Computed values

## Ni₁₅Sn₄Zr (space group P4/mmm, no. 123)
r2SCAN results
energy above hull: 10 meV/atom
cohesive energy: 4.61 eV/atom
states at Fermi level: 0.42 per eV per atom
unenhanced Sommerfeld coefficient: 20.0 mJ/(mol K²)
density: 9.54 g/cm³
formation energy with spin-orbit coupling: -0.188 eV/atom